When the Cu2HgSiSe3S(110) surface [Cm, no. 8] (a half-occupied layer of Hg termination above Se) is calculated with r2SCAN meta-GGA, the mean E_surf is 0.38 J/m2 and the mean direction-averaged surface stress (tensile positive) is 0.0 N/m.
When the LaPdCu(10-10) surface [P-6m2, no. 187] (La termination above Pd and, on the other side, Cu termination above Pd) is calculated with r2SCAN meta-GGA, the mean E_surf is 1.29 J/m2 and the mean direction-averaged surface stress (tensile positive) is 1.6 N/m.
When the Ti3NiAl2O(111) surface [Fd-3m, no. 227] (a half-occupied layer of Ti termination above NiO3 and, on the other side, a half-occupied layer of Ti termination above 3 Al) is calculated with r2SCAN meta-GGA, the mean E_surf is 2.43 J/m2 and the mean direction-averaged surface stress (tensile positive) is 1.4 N/m.
When the ordered Ti2In0.5Ga0.5N(0001) surface [P-6m2, no. 187] (Ti termination above N, Ti and Ga and, on the other side, In termination above Ti) is calculated with r2SCAN meta-GGA, the mean E_surf is 1.93 J/m2 and the mean direction-averaged surface stress (tensile positive) is 2.4 N/m.
We ran r2SCAN meta-GGA on the (110) surface of Co21Ge2B6 [Fm-3m] (ending in 5 Co over 2 B and, on the other side, ending in Co7Ge2B2 over 5 Co) and found that its mean E_surf is 2.47 J/m2 and its mean direction-averaged surface stress (tensile positive) is 1.6 N/m.
We ran r2SCAN meta-GGA on the NbCrGe(11-21) surface [P-62m, no. 189] (2 Ge termination above 2 Nb and, on the other side, CrGe termination above Nb) and found that its mean E_surf is 1.85 J/m2 and its mean direction-averaged surface stress (tensile positive) is 2.0 N/m.
When the Co2Ta9S6(10-10) surface [P-62m, no. 189] (Ta termination above Ta and S and, on the other side, TaS2 termination above Ta) is calculated with r2SCAN meta-GGA, the mean E_surf is 1.18 J/m2 and the mean direction-averaged surface stress (tensile positive) is -0.4 N/m.
We ran r2SCAN meta-GGA on the (100) surface of Sr4Ca3Mg [P4/mmm] (ending in 4 Sr over Ca3Mg and, on the other side, ending in Ca3Mg over 4 Sr) and found that its mean E_surf is 0.52 J/m2 and its mean direction-averaged surface stress (tensile positive) is 0.3 N/m.
When the YMgGa(10-10) surface [P-62m, no. 189] (Ga termination above Y and, on the other side, Mg termination above YMgGa) is calculated with r2SCAN meta-GGA, the mean E_surf is 1.37 J/m2 and the mean direction-averaged surface stress (tensile positive) is 0.8 N/m.
When the Zr9S2(001) surface [I4_1/amd, no. 141] (2 Zr termination above 2 Zr and Zr and, on the other side, 2 Zr termination above 4 S) is calculated with r2SCAN meta-GGA, the mean E_surf is 1.50 J/m2 and the mean direction-averaged surface stress (tensile positive) is 2.6 N/m.
When the CaRuZn(101) surface [Imma, no. 74] (RuZn2 termination above Ca and, on the other side, Ca termination above Ru) is calculated with r2SCAN meta-GGA, the mean E_surf is 1.31 J/m2 and the mean direction-averaged surface stress (tensile positive) is 0.8 N/m.
We ran r2SCAN meta-GGA on the LaPd2Ga3(10-11) surface [P6/mmm, no. 191] (LaGa2 termination above Pd and, on the other side, Pd termination above Ga) and found that its mean E_surf is 1.33 J/m2 and its mean direction-averaged surface stress (tensile positive) is 1.4 N/m.
When the YbNi4Cd(100) surface [F-43m, no. 216] (2 Ni termination above Yb and, on the other side, Cd termination above 2 Ni) is calculated with r2SCAN meta-GGA, the mean E_surf is 1.87 J/m2 and the mean direction-averaged surface stress (tensile positive) is 0.9 N/m.